- half-Heusler PdMnSb: DFT-PBEsol cell volume V (12 atoms) 237.1 Å³
- FeSbAs [Pmn21]: DFT-PBE cell volume (6 atoms) 108.4 Å³, volume per atom 18.06 Å³
- HfMgH4 [R-3m]: DFT-PBEsol cell volume (hexagonal axes) 153.5 Å³, number of atoms in the cell 18
- Ag3Zn [Pm-3m]: PET-OMAD-S (machine-learned potential) unit cell volume (Z = 1) 63.53 Å³
- TiCl2 [R3m]: PET-OMat-S+D3(BJ) (machine-learned potential) cell volume V (hexagonal axes) 169.9 Å³, number of formula units Z 3, volume per atom 18.88 Å³
- Ge3N4 [I-43d]: MS-PBEl unit-cell volume (Z = 4) 317.6 Å³, volume per atom 11.34 Å³
- FeScGe [P-62m]: vdW-DF-C09 volume of the conventional unit cell (Z = 3) 133.6 Å³
- V3BaNaO9 [P-6c2]: r²SCAN+rVV10 cell volume (Z = 2) 464.8 Å³
- BaHgS2 [Pmc21]: revPBE+D3 volume of the unit cell (Z = 4) 439.0 Å³, volume per atom 27.44 Å³
- ZrGe3O8 [C2/m]: DFT-r2SCAN unit-cell volume 244.8 Å³, number of formula units Z 2, volume per atom 10.20 Å³
- Th4BaP5 [R-3m]: DFT-r2SCAN unit cell volume (hexagonal axes, 30 atoms) 810.3 Å³
- MoTiZrC [P-6m2]: DFT-PBEsol unit cell volume (8 atoms) 116.3 Å³
- Al2Lu6O [Fm-3m]: DFT-HSE06 volume of the conventional unit cell 816.4 Å³, number of atoms in the cell 36
- C16 Zr2Ni [I4/mcm]: DFT-r2SCAN unit cell volume (12 atoms) 219.7 Å³
- Cu3Pd4Ta [I4/mmm]: DFT-r2SCAN cell volume V (Z = 2) 223.5 Å³
- C10H12O4 [P-1]: r²SCAN+rVV10 unit-cell volume 460.2 Å³, number of atoms in the cell 52